First-principles data

Crystal, Space group, System, Theory, Remark, Result
C14H10IN, No. 9, -, r2SCAN+rVV10, -, effective mass of holes at 2° to the bc-plane normal 3.0 m_0; effective mass of holes at 2° to the c-axis 18 m_0
NaY(SO4)2, P21/m, at 300 K, DFT-r2SCAN, -, lattice thermal conductivity along the b axis 2.3 W/mK; lattice thermal conductivity κl in the c direction 1.1 W/mK
LiHgPuO5, C2/c, -, r2SCAN shifted to the HSE06 gap, -, "calculated onset–gap separation (E_onset − E_gap) 0.24 eV; energy at which direct absorption first reaches 10 per micrometre 2.98 eV; linear absorption coefficient (direct transitions, 589 nm) 0.00 per μm; photovoltaic efficiency limit of a 0.5 μm film from direct optical transitions 7.6 %"
"Ni-Hf-Si amorphous alloy (28 at.% Hf and 6 at.% Si, balance Ni)", -, -, DFT-r2SCAN, a learned potential made the glass, harmonic specific heat at 500 K 0.269 J/(g K); harmonic specific heat at 600 K 0.271 J/(g K)